crystal & symmetry & theory & energy of mixing ΔE_mix (reference states: Cd2SnSe4 and Cd2SnS4, both in space group I-42m) [meV atom⁻¹] \\
\hline
ordered Cd2SnSe1.5S2.5 & Pm & HSE06 & 2.157 \\